First-principles data

- Cr3Sn2Se6 [C2/m]: r2SCAN meta-GGA theoretical band gap with spin-orbit coupling 0.00 eV
- Ta5Ru [Cmmm]: DFT (PBEsol) volume 16.8 Å³ per atom
- CaPRu₂Si [I4mm, no. 107]: r2SCAN meta-GGA electron phonon coupling lambda 0.39, three lowest branches share of lambda 38 %, superconducting temperature 0.37 K, superconducting temperature anisotropic 0.52 K, superconducting temperature by McMillan's formula 0.44 K, superconducting temperature by Allen and Dynes formula 0.45 K
- GeLa₂N₄Sr [Cmcm, no. 63]: r2SCAN meta-GGA r2SCAN gap without the coupling 0.82 eV
- Ba6PS4 [Cmcm]: r²SCAN+rVV10 net magnetic moment 0.08 μB per atom
- GePTe₂Y₄ [P2/m, no. 10]: r²SCAN+rVV10 resistivity times mean free path along worst axis 35.5 ×10⁻¹⁶ Ω m²
- VMo₃P₂ (vanadium molybdenum phosphide) [Immm, no. 71]: r2SCAN meta-GGA reflectance (450 nm) 55 %, reflectance (550 nm) 57 %, reflectance (633 nm) 58 %, reflectance (650 nm) 59 %
- trigonal Pr₂O₂S (0001)/hexagonal MoTe₂ (0001): r²SCAN+rVV10 work of separation 0.376 J/m², shortest distance across 3.16 Å, interface dipole -0.0918 eV
- Cs2AmO4 [I4/mmm]: r2SCAN meta-GGA formation energy -2.12 eV per atom
- Zn₂InTaN₄ (zinc indium tantalum nitride) [Pmn2₁, no. 31], (120) surface plane, outermost layer ZnN, subsurface In, N and ZnN: r2SCAN meta-GGA empty surface states below conduction bottom 0.11 eV, tensile surface stress averaged over directions -0.9 N/m
- Sr6ScGa(BO3)6 [R-3]: r2SCAN meta-GGA vibrational free energy (50 K) 89 meV/atom, vibrational free energy (100 K) 88 meV/atom, vibrational free energy (200 K) 79 meV/atom, vibrational free energy (298 K) 64 meV/atom, vibrational free energy (600 K) -14 meV/atom, vibrational free energy (1000 K) -170 meV/atom
- stannite CuZn2GaSe4 [I-42m], Ga on Zn's site, in the growth that favours it most: r²SCAN with HSE06 band edges formation energy with Fermi level in mid gap 0.23 eV
- Cs₃Pm₂DySe₆ (cesium promethium dysprosium selenide) [C2/m, no. 12]: HSE06 hybrid DFT (remark: 4f levels left out) theoretical least direct gap 2.97 eV
- orthorhombic BeSiN2 [Pna21], Al on Si's site: r²SCAN with HSE06 band edges (remark: further charges may be stable) transition level above valence band (0/-1) 0.82 eV, transition level below conduction band (0/-1) 5.68 eV
- Fr₂NaFeCl₆ (francium sodium iron chloride) [Fm-3m, no. 225], (110) surface plane, 14.6 Å film: DFT (PBEsol) surface energy 0.20 J/m²
- intermetallic Co₃Ga [Pmmn, no. 59], (100) surface plane, outermost layer Co₃Ga, subsurface Co₃Ga: r2SCAN meta-GGA surface energy 1.66 J/m²
- intermetallic TaNbCrMn [F-43m, no. 216]: r2SCAN meta-GGA formation energy 0.04 eV per atom
- intermetallic Cu₄Sn [I4/m, no. 87], +1.6% biaxial strain in the (001) plane, other dimensions held: DFT (PBEsol) density of states within about 0.2 eV of the Fermi level 0.267 states/eV per atom, energy relative to the unstrained cell 5.803 meV/atom, mean in-plane stress, positive in tension 4.121 GPa
- In₃NaSb₂Te₂ [P-4m2, no. 115]: SevenNet-0 (machine-learned potential) lowest optical phonon at the zone centre (negative if imaginary) 30.71 cm⁻¹
- intermetallic Na₂ZnPbSn₄ [Cc, no. 9]: r2SCAN meta-GGA net magnetic moment 0.00 μB per atom
- K₂Au₂ThSe₄ (potassium gold thorium selenide) [C2/m, no. 12]: r²SCAN+rVV10 field gradient Vzz (K) -0.47 ×10²¹ V/m², field gradient's asymmetry (K) 0.35, quadrupole coupling size (K) 0.686 MHz, highest NQR line (K) 0.350 MHz, field gradient Vzz (Th) 15.8 ×10²¹ V/m², field gradient's asymmetry (Th) 0.69
- C₁₈H₁₄Cl₂PdS₂ [P-1, no. 2]: r²SCAN+rVV10 hole mass (at 4° from [1−10]) 11 m_e
- KBeCrS3 [Cmcm]: r2SCAN meta-GGA net magnetic moment 0.00 μB per atom
- Hf₂ZnC (hafnium zinc carbide), (10-10)-oriented slab, about 8 Å thick (on the ordered crystal's own axes), with Sn for the outermost Zn: r2SCAN meta-GGA (remark: doubtful) density of states within about 0.2 eV of the Fermi level 0.436 states/eV per atom
- Pt₃S₂Se₃Te [P3m1, no. 156], neutral interstitial Se (Seᵢ), 36-atom cell, from the pure elements: r2SCAN meta-GGA (remark: doubtful: it includes the strain energy of another functional's geometry) formation energy 2.20 eV
- CuGaSTe [Cc, no. 9]: r2SCAN meta-GGA density 5.38 g/cm³, energy above competing phases 40 meV/atom, cohesive energy 3.48 eV/atom
- β-Ga₂O₃ (-201)/Nb interface: r2SCAN meta-GGA interface energy -0.56 J/m²
- Sr₂Ir₄InSb₃ (strontium iridium indium antimonide) [P-4m2, no. 115]: r2SCAN meta-GGA states at Fermi level with spin-orbit coupling 0.50 per eV per atom
- Rb₂LiLuSb₂ (rubidium lithium lutetium antimonide) [Ibam, no. 72]: r²SCAN+rVV10 theoretical least direct gap with spin-orbit coupling 1.43 eV
- intermetallic TaMoRu₂Au₂ [Amm2, no. 38]: r²SCAN+SOC (remark: doubtful: it includes the strain energy of another functional's geometry) energy of mixing from TaRuAu and MoRuAu in the I4mm structure 15.27 meV/atom
- Li₃TaO₄ (lithium tantalum oxide) [P2/c, no. 13]: r2SCAN meta-GGA density 5.93 g/cm³, energy above competing phases -25 meV/atom, cohesive energy 5.72 eV/atom
- CsO₁₂P₃Th₂ [C2/c, no. 15], electrons as charge carriers: r²SCAN with spin–orbit coupling (remark: The electrons are so heavy that they may hop rather than move in bands, which the calculation assumes) Seebeck coefficient at 300 K (doping 1e+18 per cm³) -786 μV/K, Seebeck coefficient at 300 K (doping 1e+19 per cm³) -588 μV/K, Seebeck coefficient at 300 K (doping 1e+20 per cm³) -389 μV/K, Seebeck coefficient at 300 K (doping 1e+21 per cm³) -189 μV/K